- tetragonal LaPdRhSbSn in P4/nmm, tetragonal: DFT-r2SCAN Sb-site Vzz 1.03 ×10²¹ V/m², asymmetry parameter η of the Sb EFG tensor 0.00, magnitude of CQ(Sb) 13.5 MHz, highest nuclear quadrupole resonance frequency of antimony 4.06 MHz
- tetragonal MnO2 in I4/m, tetragonal: r2SCAN+U Mn-site Vzz 1.07 ×10²¹ V/m², asymmetry parameter η of the Mn EFG tensor 0.22, magnitude of CQ(Mn) 8.53 MHz, highest nuclear quadrupole resonance frequency of manganese 2.53 MHz
- Ca2NiIn3 in Pmm2: DFT-r2SCAN Ni-site Vzz 2.39 ×10²¹ V/m², asymmetry parameter η of the Ni EFG tensor 0.53, magnitude of CQ(Ni) 9.38 MHz, highest nuclear quadrupole resonance frequency of nickel 4.91 MHz
- monoclinic CaGeMg3N4 in Cm, monoclinic: DFT-r2SCAN Ca-site Vzz 5.67 ×10²¹ V/m², asymmetry parameter η of the Ca EFG tensor 0.18, magnitude of CQ(Ca) 5.60 MHz, highest nuclear quadrupole resonance frequency of calcium 1.20 MHz, Ge-site Vzz -6.08 ×10²¹ V/m², asymmetry parameter η of the Ge EFG tensor 0.21
- orthorhombic Ni8Sn2Zn in Immm, orthorhombic: DFT-r2SCAN Zn-site Vzz -1.23 ×10²¹ V/m², asymmetry parameter η of the Zn EFG tensor 0.39, magnitude of CQ(Zn) 3.63 MHz, highest nuclear quadrupole resonance frequency of zinc 1.06 MHz, Sn-site Vzz -10.6 ×10²¹ V/m², asymmetry parameter η of the Sn EFG tensor 0.01
- Ac2Be2SiO7 in P-421m: DFT-r2SCAN Si-site Vzz 1.84 ×10²¹ V/m², asymmetry parameter η of the Si EFG tensor 0.00
- tetragonal GeTa3 in P42/n, tetragonal: DFT-r2SCAN Ge-site Vzz 4.92 ×10²¹ V/m², asymmetry parameter η of the Ge EFG tensor 0.24, magnitude of CQ(Ge) 23.3 MHz, highest nuclear quadrupole resonance frequency of germanium 3.87 MHz
- monoclinic Ge2PdRh in P21/m, monoclinic: DFT-r2SCAN Rh-site Vzz -4.54 ×10²¹ V/m², asymmetry parameter η of the Rh EFG tensor 0.53, Pd-site Vzz 4.73 ×10²¹ V/m², asymmetry parameter η of the Pd EFG tensor 0.64, magnitude of CQ(Pd) 75.5 MHz, highest nuclear quadrupole resonance frequency of palladium 21.2 MHz
- Hf2Al3 in P4/m: DFT-r2SCAN Hf-site Vzz -11.9 ×10²¹ V/m², asymmetry parameter η of the Hf EFG tensor 0.68, magnitude of CQ(Hf) 972 MHz, highest nuclear quadrupole resonance frequency of hafnium 198 MHz
- hexagonal GeMg2Ni in P63/mmc, hexagonal: DFT-r2SCAN Mg-site Vzz 0.08 ×10²¹ V/m², asymmetry parameter η of the Mg EFG tensor 0.00, magnitude of CQ(Mg) 0.400 MHz, highest nuclear quadrupole resonance frequency of magnesium 0.120 MHz, Ni-site Vzz 4.16 ×10²¹ V/m², asymmetry parameter η of the Ni EFG tensor 0.00
- monoclinic Cu4Ga2LaY2 in C2/m, monoclinic: DFT-r2SCAN La-site Vzz -8.20 ×10²¹ V/m², asymmetry parameter η of the La EFG tensor 0.28, magnitude of CQ(La) 40.8 MHz, highest nuclear quadrupole resonance frequency of lanthanum 8.68 MHz, Y-site Vzz 2.28 ×10²¹ V/m², asymmetry parameter η of the Y EFG tensor 0.78
- orthorhombic AgCa2F8Ga in Cmmm, orthorhombic: DFT-r2SCAN Ga-site Vzz 3.22 ×10²¹ V/m², asymmetry parameter η of the Ga EFG tensor 0.12, magnitude of CQ(Ga) 13.3 MHz, highest nuclear quadrupole resonance frequency of gallium 6.67 MHz
- monoclinic AgCrKO4 in P21/m, monoclinic: DFT-r2SCAN Cr-site Vzz -0.81 ×10²¹ V/m², asymmetry parameter η of the Cr EFG tensor 0.48, magnitude of CQ(Cr) 2.95 MHz, highest nuclear quadrupole resonance frequency of chromium 1.53 MHz
- rhombohedral GePr2Rh3 in R-3m, rhombohedral: DFT-r2SCAN Rh-site Vzz 7.90 ×10²¹ V/m², asymmetry parameter η of the Rh EFG tensor 0.63, Ge-site Vzz -3.89 ×10²¹ V/m², asymmetry parameter η of the Ge EFG tensor 0.00, magnitude of CQ(Ge) 18.4 MHz, highest nuclear quadrupole resonance frequency of germanium 3.07 MHz
- orthorhombic AgMgScSn in Pmmm, orthorhombic: DFT-r2SCAN Sc-site Vzz 1.00 ×10²¹ V/m², asymmetry parameter η of the Sc EFG tensor 0.77, magnitude of CQ(Sc) 5.33 MHz, highest nuclear quadrupole resonance frequency of scandium 1.07 MHz, Mg-site Vzz -0.89 ×10²¹ V/m², asymmetry parameter η of the Mg EFG tensor 0.93
- monoclinic Ag3AlZn6 in P21/m, monoclinic: DFT-r2SCAN Al-site Vzz -0.67 ×10²¹ V/m², asymmetry parameter η of the Al EFG tensor 0.67, magnitude of CQ(Al) 2.37 MHz, highest nuclear quadrupole resonance frequency of aluminum 0.661 MHz